Computed values

## CsIn3F10 [Pmma]
r2SCAN meta-GGA results
shear modulus: 31.2 GPa
Young's modulus: 77.0 GPa
Poisson ratio: 0.23
density: 5.13 g/cm³
hydrostatic bulk modulus: 44.1 GPa
universal anisotropy index: 1.9

## C9H12O5 [P-1]
r²SCAN+rVV10 results
shear modulus: 7.2 GPa
Young's modulus: 18.6 GPa
Poisson ratio: 0.29
density: 1.58 g/cm³
hydrostatic bulk modulus: 14.2 GPa
universal anisotropy index: 1.5

## cubic SnP2O7 [Pa-3]
r2SCAN meta-GGA results
shear modulus: 23.9 GPa
Young's modulus: 67.1 GPa
Poisson ratio: 0.40
density: 3.43 g/cm³
hydrostatic bulk modulus: 117 GPa
universal anisotropy index: 9.3

## Zr6NiBi2 [P-62m]
r2SCAN meta-GGA results
shear modulus: 60 GPa
Young's modulus: 153 GPa

## CrSnS3 [R-3]
r²SCAN+rVV10 results
shear modulus: 18.5 GPa
Young's modulus: 46.0 GPa
Poisson ratio: 0.24
density: 4.23 g/cm³
hydrostatic bulk modulus: 10.8 GPa
universal anisotropy index: 10

## Sc2MnGeSi [C2/m]
r2SCAN meta-GGA results
shear modulus: 72.8 GPa
Young's modulus: 175 GPa
Poisson ratio: 0.20
density: 4.65 g/cm³
hydrostatic bulk modulus: 97.5 GPa
universal anisotropy index: 0.09

## ScNi2Al3 [P6/mmm]
r2SCAN meta-GGA results
shear modulus: 82.7 GPa
Young's modulus: 205 GPa
Poisson ratio: 0.24
density: 4.56 g/cm³
hydrostatic bulk modulus: 130 GPa
universal anisotropy index: 0.05

## Ba5Au2Sb [I4/mcm]
r2SCAN meta-GGA results
shear modulus: 8.9 GPa
Young's modulus: 23.9 GPa
Poisson ratio: 0.34
density: 6.43 g/cm³
hydrostatic bulk modulus: 24.4 GPa
universal anisotropy index: 0.11

## La8AsP3Te4 [R-3m]
r²SCAN+rVV10 results
shear modulus: 37.9 GPa
Young's modulus: 95.8 GPa
Poisson ratio: 0.26
density: 6.04 g/cm³
hydrostatic bulk modulus: 67.9 GPa
universal anisotropy index: 1.6

## BaZr(PO4)2 [P-3]
r2SCAN meta-GGA results
shear modulus: 33.7 GPa
Young's modulus: 77.3 GPa
Poisson ratio: 0.15
density: 3.96 g/cm³
hydrostatic bulk modulus: 34.7 GPa
universal anisotropy index: 1.0

## ZrSnS3 [P21/m]
r²SCAN+rVV10 results
shear modulus: 18.3 GPa
Young's modulus: 46.5 GPa
Poisson ratio: 0.27
density: 4.23 g/cm³
hydrostatic bulk modulus: 29.5 GPa
universal anisotropy index: 2.2
observed: ZrSnS3 (orthorhombic, Pnma): density = 4.302 g/cm³ (calculated from X-ray cell)

## C11H14N2OS [P-1]
r²SCAN+rVV10 results
shear modulus: 5.6 GPa
Young's modulus: 14.4 GPa
Poisson ratio: 0.29
density: 1.41 g/cm³
hydrostatic bulk modulus: 10.9 GPa
universal anisotropy index: 3.4

## CdZnSe2 [I-42d]
r²SCAN+rVV10 results
shear modulus: 20.9 GPa
Young's modulus: 56.2 GPa
Poisson ratio: 0.35
density: 5.53 g/cm³
hydrostatic bulk modulus: 60.6 GPa
universal anisotropy index: 1.0

## CoRhAs [Pnma]
r2SCAN meta-GGA results
shear modulus: 63 GPa
Young's modulus: 172 GPa

## ScPd6Al [P4/mmm]
r2SCAN meta-GGA results
shear modulus: 56.1 GPa
Young's modulus: 152 GPa
Poisson ratio: 0.35
density: 9.77 g/cm³
hydrostatic bulk modulus: 170 GPa
universal anisotropy index: 1.7

## RhPt3Cu2 [P4/mmm]
r2SCAN meta-GGA results
shear modulus: 84.5 GPa
Young's modulus: 225 GPa
Poisson ratio: 0.33
density: 16.3 g/cm³
hydrostatic bulk modulus: 226 GPa
universal anisotropy index: 0.73